Task: estimate the r²SCAN result for a Ba1 Co1 O1 S1(0 1 0) slab in Cmcm (S termination above Ba).
Answer: moment within spheres of topmost atoms (Co) 2.18 μB

Task: estimate the r²SCAN result for a Ba1 Ir2 O6(101̄0) slab in P3̄1m (a half layer of BaO₂ termination above Ir).
Answer: moment within spheres of topmost atoms (Ir) 0.47 μB

Q: What does r²SCAN give for the (11-20) surface of Fe7Co in R-3m (ending in Fe7Co over Fe7Co)?
A: The moment within spheres of topmost atoms (Fe) is 2.97 μB and the moment within spheres of topmost atoms (Co) is 1.95 μB.

Q: What does r²SCAN give for a Ga1 Gd3 O6(0 1 0) slab in Cmc2₁ (2 O termination above O and 3 Gd)?
A: The moment within spheres of topmost atoms (Gd) is 6.79 μB.

Task: estimate the r²SCAN result for an antiperovskite MgCo₃C(1 1 0) slab (a half layer of Co termination above MgCoC).
Answer: moment within spheres of topmost atoms (Co) 1.73 μB

Q: What does r²SCAN give for a C14 TaMn₂(101̄0) slab (Mn termination above 2 Ta)?
A: The moment within spheres of topmost atoms (Mn) is 3.92 μB.

Q: What does r²SCAN give for the (110) surface of NpPt in Cmcm (ending in Np over Pt)?
A: The moment within spheres of topmost atoms (Np) is 3.76 μB.

Task: estimate the r²SCAN result for a Eu5 H1 Sn3(1 0 2) slab in I4/mcm (Eu termination above Sn).
Answer: moment within spheres of topmost atoms (Eu) 6.95 μB

Task: estimate the r²SCAN result for an Au4 Ce1 Zn2(2 1 1) slab in I4/mmm (Au termination above Zn).
Answer: moment within spheres of topmost atoms (Ce) 1.06 μB

Task: estimate the r2SCAN+U result for a Ba2 Fe1 O6 Ta1(1 1 1) slab in Fm3̄m (a half layer of Fe termination above BaO₃).
Answer: moment within spheres of topmost atoms (Fe) 3.46 μB

Task: estimate the r2SCAN+U result for a Co1 F6 Hf1(011̄2) slab in R3̄m (a half layer of F termination above CoHfF₄).
Answer: moment within spheres of topmost atoms (Co) 2.62 μB

Task: estimate the r2SCAN+U result for the (10-1) surface of Ca2CoSbO6 in P21/c (ending in 2 O over O).
Answer: moment within spheres of topmost atoms (Co) 2.70 μB

Q: What does r2SCAN+U give for a F6 Fe1 Ga1(101̄4) slab in R3̄ (2 F termination above FeGaF₂)?
A: The moment within spheres of topmost atoms (Fe) is 3.84 μB.

Task: estimate the r²SCAN result for a Cl2 Cu2 O6 Se2 Sr1(1 0 0) slab in P2₁ (O termination above SrSeCl).
Answer: moment within spheres of topmost atoms (Cu) 0.62 μB

Q: What does r2SCAN+U give for a Ba2 Co1 Ge2 O7(1 0 0) slab in P4̄2₁m (O termination above Ba)?
A: The moment within spheres of topmost atoms (Co) is 2.41 μB.

Q: What does r2SCAN+U give for an α-MnSO₄(1 1 0) slab (a half layer of Mn termination above O)?
A: The moment within spheres of topmost atoms (Mn) is 4.04 μB.